## TaPt3 in No. 123
GGA-PBEsol results
B0: 269 GPa

## Pd7Pt2 in No. 162
r²SCAN results
B0: 201 GPa